wurtzite beryllium monoxide was studied in full matrix elements in PBEsol, on HSE06's bands, where its electron mobility from full matrix elements equals 460 cm²/(V s).